r2SCAN with spin–orbit coupling run on Sr₂BiFeO₆ [Fm3̄m] finished: MCA constant = -1.26 MJ/m³
r2SCAN+rVV10 run on alpha-MoO3 [Pnma] finished: shear modulus μ = 49.0 GPa, tensile modulus = 116 GPa, Poisson ratio (ν) = 0.18, ρ = 4.83 g cm⁻³, bulk modulus = 41.1 GPa, elastic anisotropy index Aᵁ = 2.8; vs expt.: density = 4.69 g/cm³ (298 K)
r2SCAN run on H as an interstitial at the interface of NiSi(001) on Si(001), 1.12×10¹⁴ per cm² (remark: an idealized interface; this method failed its lab check) finished: electron SBH = 0.66 eV, valence-band Schottky barrier = 0.12 eV
r2SCAN+rVV10 run on C₃H₅N₅O₆ [P1̄] finished: C24 = -4.4 GPa, C25 = 2.4 GPa, C26 = -1.7 GPa, C34 = 0.1 GPa, C35 = -2.7 GPa, C36 = 2.1 GPa
r2SCAN run on Hg2ZnSb2 [P3m1] (remark: without LO-TO splitting) finished: highest-frequency Γ mode without LO–TO splitting = 129 cm-1
PET-OMat-S (machine-learned potential) run on Cu₄SnSb₁₀ [R3m] (remark: without LO-TO splitting) finished: highest-frequency Γ mode without LO–TO splitting = 205 cm-1
r2SCAN run on IrMn [P4/mmm] finished: density of states within about 0.4 eV of the Fermi energy = 1.107 states/eV per atom, largest local magnetic moment (spin contribution) = 3.450 μB
r2SCAN with HSE06 band edges run on La₂ZnPdO₆ [P2₁/c], Oᵢ (remark: further charges may be stable) finished: zero-phonon line for hole capture in charge state -2 = 2.66 eV, structural relaxation energy after a defect of charge -2 captures a hole = 1.11 eV, mean energy of the phonons coupled to hole capture by a centre of charge -2 = 45 meV, Huang–Rhys factor (lower bound) for hole capture in the -2 charge state = 24.7, ΔEb (classical, nonradiative hole capture, q = -2) = 0.54 eV, peak photon energy emitted if hole capture by the -2 charge state is radiative = 1.55 eV
r2SCAN run on Ag₂CuSiTe₄ [I4̄2m] finished: ρ = 5.914 g cm⁻³, mean NN distance = 2.606 Å, unit cell dimension a = 5.937 Å, c-axis lattice parameter = 13.03 Å, average nearest-neighbor distance at the 4-coordinate Cu site = 2.574 Å
r2SCAN run on Ge7Si25 [P1], (001) surface, ending in 4 Si over 4 Si, 4 Si and Ge2Si2 and, on the other side, ending in Ge3Si over GeSi3 finished: mean specific surface energy = 1.61 J/m2, mean tensile surface stress averaged over in-plane directions = 0.6 N/m
r2SCAN run on GdYV₂O₈ [I4̄m2], T = 600 K finished: κph = 4.0 W m-1 K-1, κL (isotopically pure) = 4.0 W m-1 K-1, lattice thermal conductivity at a grain size of 100 nm = 3.3 W m-1 K-1, thermal diffusivity α (lattice only) = 1.4 mm²/s, ρc_v = 2.78 MJ/(m³ K), heat-capacity-weighted anharmonic phonon linewidth as a percentage of frequency = 4.5
PBEsol run on CaZn2Al2 [P4/nmm] finished: mean atomic volume = 18.9 Å^3/atom